Q: What does HSE06 give for argyrodite Li6PO5Cl?
A: The volume is 10.6 Å³ per atom.

Q: What does r2SCAN+rVV10 give for TlPtH2Cl8 (space group C2/m)?
A: The volume is 23.1 Å³ per atom.